Computed values

[r2SCAN] MgGa6Al (space group P4/mmm, #123): Al quadrupolar coupling magnitude = 2.88 MHz, highest ν_NQR(Al) = 0.865 MHz
[r2SCAN] rock-salt CaS: mean linear CTE at room temperature = 13.2 10⁻⁶/K, mean coefficient of linear thermal expansion from 300 to 1000 K = 14.0 10⁻⁶/K, mean linear CTE at room temperature (full QHA) = 14.0 10⁻⁶/K, average Gruneisen parameter at room temperature = 1.45, thermal pressure coefficient at room temperature = 2.4 MPa/K, zero-point volume expansion = 0.65 % of volume [expt.: linear thermal expansion coefficient = 17 10⁻⁶/K (rock salt, 298 K)]
[r2SCAN] CeHf7O16 (space group P1, #1): stiffness coefficient c44 = 102 GPa, stiffness coefficient c55 = 96.3 GPa, stiffness coefficient c66 = 128 GPa, stiffness coefficient c14 = -1.2 GPa, stiffness coefficient c15 = 1.8 GPa, stiffness coefficient c16 = 3.6 GPa
[r²SCAN+U] A-site-ordered perovskite DyCu3Fe4O12 (remark: 4f levels left out): computed band gap = 1.0 eV